r2SCAN meta-GGA gives monoclinic Zn$_{2}$Sn$_{3}$O$_{8}$ (zinc tin oxide) (C2/m) a largest principal value of the r2SCAN BTE lattice thermal conductivity tensor at room temperature of 24.01 W/m-K and a r2SCAN-calculated κ$_{ph}$/CLTE at room temperature of 3.39 MW/m. r2SCAN meta-GGA gives rhombohedral ordered ZnTe$_{0.75}$Se$_{0.25}$ (R3m) a largest principal value of the r2SCAN BTE lattice thermal conductivity tensor at room temperature of 10.22 W/m-K. r2SCAN meta-GGA gives tetragonal Cu$_{2}$GaAlSe$_{4}$ (copper gallium aluminum selenide) (I$\bar{4}$) a largest principal value of the r2SCAN BTE lattice thermal conductivity tensor at room temperature of 6.83 W/m-K. r2SCAN meta-GGA predicts that trigonal Al$_{2}$WO$_{6}$ (aluminum tungsten oxide) (P$\bar{3}$1m) has a largest principal value of the r2SCAN BTE lattice thermal conductivity tensor at room temperature of 25.79 W/m-K. r2SCAN meta-GGA predicts that tetragonal ordered Hg$_{0.5}$Zn$_{0.5}$Te (I$\bar{4}$2d) has a largest principal value of the r2SCAN BTE lattice thermal conductivity tensor at room temperature of 1.14 W/m-K. r2SCAN+rVV10 predicts that NaCaTmS3 (Imm2) (temperature: 300) has a largest principal value of the r2SCAN BTE lattice thermal conductivity tensor at room temperature of 9.27 W/m-K, a directionally averaged lattice thermal conductivity κ$_{l}$ at room temperature for a monoisotopic composition (Peierls–Boltzmann equation, r2SCAN) of 6.99 W/m-K, a τ$_{4ph}$⁻¹/τ$_{tot}$⁻¹ for heat-carrying modes (r2SCAN-BTE, T = 300 K) of 9.9 %, a phonon MFP at 50% of cumulative κ$_{L}$ at room temperature from the Boltzmann transport equation with r2SCAN of 51.1 nm, a r2SCAN phonon thermal conductivity in the a direction at room temperature from Boltzmann transport theory of 7.28 W/m-K and a b-axis lattice thermal conductivity at room temperature from the Boltzmann transport equation with r2SCAN of 9.27 W/m-K. r2SCAN+rVV10 predicts that rhombohedral As1 Cd1 In1 S1 (R3m) has a largest principal value of the r2SCAN BTE lattice thermal conductivity tensor at room temperature of 12.88 W/m-K. r2SCAN meta-GGA gives Ga7AlSb8 (F-43m) a largest principal value of the r2SCAN BTE lattice thermal conductivity tensor at room temperature of 35.86 W/m-K and a lattice thermal conductivity enhancement on isotopic purification at room temperature (r2SCAN) of 2.6 %. r2SCAN meta-GGA gives α-Zn3(PO4)2 (C2/c) a largest principal value of the r2SCAN BTE lattice thermal conductivity tensor at room temperature of 2.62 W/m-K. r2SCAN meta-GGA gives LiNbO3-type ZnSnO$_{3}$ (R3c) a largest principal value of the r2SCAN BTE lattice thermal conductivity tensor at room temperature of 8.65 W/m-K. r2SCAN+rVV10 gives orthorhombic Cl2 K1 O4 Sb3 (Amm2) a largest principal value of the r2SCAN BTE lattice thermal conductivity tensor at room temperature of 3.38 W/m-K. r2SCAN meta-GGA predicts that orthorhombic SrLaInO$_{4}$ (strontium lanthanum indium oxide) (Pca2$_{1}$) has a largest principal value of the r2SCAN BTE lattice thermal conductivity tensor at room temperature of 3.53 W/m-K.